Simulation summary

r2SCAN meta-GGA predicts that CuAuSn in I4/mmm, tetragonal has a unit cell volume of 216.7 Å³ and a number of formula units Z of 4. DFT (PBEsol) gives CaScGa in P4/nmm, tetragonal a conventional cell volume (6 atoms) of 151.9 Å³. rVV10 gives HfTe2 in P63mc, hexagonal a cell volume of 191.3 Å³ and a number of atoms in the cell of 6. HSE06 hybrid DFT gives Cu2Se3 in C2/c a cell volume V of 1740 Å³ and a number of formula units Z of 16. DFT-LDA predicts that TaWTe4 in P-6m2, hexagonal has a unit cell volume of 147.1 Å³ and a number of atoms in the cell of 6. HSE06 hybrid DFT gives Cu2RhAl3 in Cmmm, orthorhombic a conventional cell volume of 158.1 Å³ and a number of atoms in the cell of 12. WC gives L12 PtPd3 a unit cell volume of 59.07 Å³ and a number of atoms in the cell of 4. HSE06 hybrid DFT gives ZnSiSe in P3m1, trigonal a cell volume of 55.44 Å³, a number of formula units Z of 1 and a volume per atom of 18.48 Å³. rVV10 predicts that Mn4Pd3Ni in I4/mmm has a unit cell volume (Z = 2) of 235.3 Å³. DFT (PBE) predicts that NaHf4S8 in F-43m, cubic has a unit cell volume of 1222 Å³ and a number of atoms in the cell of 52. MACE-MPA-0+D3(BJ) (machine-learned potential) gives MgLa2TiO6 in R-3, rhombohedral a cell volume V (hexagonal axes) of 363.8 Å³ and a number of formula units Z of 3. r2SCAN meta-GGA gives V2CH in R-3m a unit cell volume (hexagonal axes) of 101.0 Å³, a number of formula units Z of 3 and a volume per atom of 8.420 Å³. r2SCAN+rVV10 predicts that diaspore (AlO(OH)) in Pnma has a conventional cell volume of 116.8 Å³ and a number of formula units Z of 4. SevenNet-l3i5 (machine-learned potential) predicts that RuCoAl2 in P4/mmm, tetragonal has a volume of the conventional unit cell (4 atoms) of 50.76 Å³ and a volume per atom of 12.69 Å³. SevenNet-l3i5 (machine-learned potential) gives InSc3N4 in Pmmn, orthorhombic a volume of the conventional unit cell of 223.4 Å³, a number of formula units Z of 2 and a volume per atom of 13.96 Å³. PET-OMat-S (machine-learned potential) gives ScPd5 in F-43m, cubic a volume of the unit cell (24 atoms) of 401.9 Å³. DFT (PBE) predicts that HfZrTi2O8 in I-4m2, tetragonal has a unit-cell volume of 296.8 Å³ and a number of formula units Z of 2. DFT-LDA gives C2H3P in Cmc21, orthorhombic a volume of the unit cell (Z = 4) of 266.3 Å³ and a volume per atom of 11.09 Å³. r2SCAN+U gives Cu4FeTiO6 in P-1, triclinic a conventional cell volume (24 atoms) of 281.3 Å³. HSE06 hybrid DFT gives Sn5Ge4C3 in Cm a unit cell volume of 499.0 Å³ and a number of formula units Z of 2. OFR2 predicts that CeAu2Ga2 in I4/mmm, tetragonal has a volume of the unit cell of 198.7 Å³ and a number of atoms in the cell of 10. HSE06 hybrid DFT gives FrK2Ag3Sb2 in R-3m a cell volume V (hexagonal axes) of 820.2 Å³ and a number of formula units Z of 3. PET-OMAD-S (machine-learned potential) gives MgInAlSe3S in P1 a cell volume of 181.0 Å³ and a number of formula units Z of 1. r2SCAN+rVV10 gives Cs4AsSe4 in P-1 a unit-cell volume (Z = 2) of 702.9 Å³.